Calculated properties

According to PBE, cubic Sb [Im$\bar{3}$m] has a unit-cell volume of 54.09 Å³ and a number of atoms in the cell of 2.
According to LDA, orthorhombic SnSi$_{2}$Ge$_{3}$ [Cmc2$_{1}$] has a unit-cell volume of 554.1 Å³ and a number of formula units Z of 4.
According to PBEsol, Mg3 S1 Se2 Sn1 Te1 [Cm, #8] has a unit-cell volume (16 atoms) of 360.2 Å³.
According to RPBE, cubic EuF$_{2}$ has a unit-cell volume (12 atoms) of 215.6 Å³.
According to HSE06, hexagonal MgZnSi [P6$_{3}$/mmc] has a unit-cell volume of 108.7 Å³, a number of atoms in the cell of 6 and a volume per atom of 18.11 Å³.
At the r2SCAN level, cubic CoAl$_{2}$O$_{4}$ [Fd$\bar{3}$m] shows a unit-cell volume (Z = 8) of 529.8 Å³.
According to r²SCAN+rVV10, trigonal Cd(OH)Cl [P3m1] has a unit-cell volume (4 atoms) of 58.96 Å³.
At the r2SCAN level, monoclinic Y$_{8}$As$_{4}$S$_{3}$ [C2/m] shows a unit-cell volume of 728.4 Å³ and a number of atoms in the cell of 30.
At the r2SCAN level, orthorhombic MgIn$_{2}$GaSn$_{2}$ [Ibam] shows a unit-cell volume (24 atoms) of 608.2 Å³.
At the r2SCAN level, rhombohedral LiGaO$_{2}$ [R$\bar{3}$m] shows a unit-cell volume (hexagonal axes, Z = 3) of 129.8 Å³.
According to r2SCAN, rhombohedral Rb$_{3}$Au$_{3}$Sb$_{2}$ [R$\bar{3}$m] has a unit-cell volume (hexagonal axes) of 812.2 Å³, a number of formula units Z of 3 and a volume per atom of 33.84 Å³.
According to HSE06, monoclinic Ca$_{2}$LaSbO$_{6}$ [P2$_{1}$/c] has a unit-cell volume (Z = 2) of 279.3 Å³.
According to r²SCAN+SOC, BaPtSn2Si [I4mm] has a unit-cell volume of 243.8 Å³, a number of atoms in the cell of 10 and a volume per atom of 24.38 Å³.
At the r²SCAN+rVV10 level, orthorhombic HgCd$_{2}$Se$_{2}$S [Cmc2$_{1}$] shows a unit-cell volume (24 atoms) of 658.3 Å³ and a volume per atom of 27.43 Å³.
According to HSE06, BaHfPb2O6 [F-43m] has a unit-cell volume (Z = 4) of 586.3 Å³.
According to r²SCAN+D3(BJ)-ATM+SOC, monoclinic Mo$_{4}$S$_{5}$Se$_{2}$Te [Pm] has a unit-cell volume of 238.9 Å³ and a number of formula units Z of 1.